Computed values

ThGe(100) [Fm-3m]/GaP(100) [F-43m] stack
functional: r²SCAN+rVV10
remark: this method failed a lab check: work of separation
interfacial work of separation: 1.42 J/m2

two-layer Ta2Pd3Te5
functional: r²SCAN+rVV10
remark: this method failed a lab check: work of separation
work of adhesion: 0.353 J/m2

CaAg(010) [Cmcm]/HfRu(110) [Pm-3m] stack, coincidence cell 3
functional: r²SCAN+rVV10
interfacial work of separation: 2.31 J/m2
d_min (film–substrate): 2.73 angstrom
ΔΦ (CaAg relative to HfRu): -1.63 eV

Pnma TiB(001) on Pm-3m YMg(100)
functional: r²SCAN+rVV10
interfacial work of separation: 3.32 J/m2
d_min (film–substrate): 2.29 angstrom

Im-3m Ta(110) on F-43m InSb(110)
functional: r²SCAN+rVV10
remark: this method failed a lab check: work of separation
interfacial work of separation: 2.37 J/m2

P-4m2 Si3Ge(110) [diamond structure (100)] on Fm-3m Li2Te(111)
functional: r²SCAN+rVV10
interfacial work of separation: 0.35 J/m2
d_min (film–substrate): 2.47 angstrom
interface dipole barrier: 1.73 eV

Im-3m Mo(110) on P-3m1 CaMg2As2(10-11)
functional: r²SCAN+rVV10
remark: this method failed a lab check: work of separation
interfacial work of separation: 1.72 J/m2

In(101) on Ti-ended Ti2GaC(0001) (211 MAX structure)
functional: r²SCAN+rVV10
interfacial work of separation: 3.11 J/m2
work of adhesion (capped at twice the metal surface energy): 1.03 J/m2
wetting angle θ: 0 °
metal–substrate distance: 2.36 angstrom

SiC(111)B [F-43m]/MoTe2(0001) [P63/mmc] stack
functional: r²SCAN+rVV10
interfacial work of separation: 0.69 J/m2
d_min (film–substrate): 2.64 angstrom
interface dipole barrier: 0.66 eV

Pm-3m ZrIr3(100) on Fm-3m LiF(100)
functional: r²SCAN+rVV10
remark: this method failed a lab check: work of separation
interfacial work of separation: 0.79 J/m2

P63/mmc V2AlC(0001) on Fm-3m LiF(100)
functional: r²SCAN+rVV10
remark: this method failed a lab check: work of separation
interfacial work of separation: 0.314 J/m2

Ia-3 Y2O3(110) on P63/mmc InSe(0001)
functional: r²SCAN+rVV10
interfacial work of separation: 0.37 J/m2
d_min (film–substrate): 2.84 angstrom
interface dipole barrier: -0.35 eV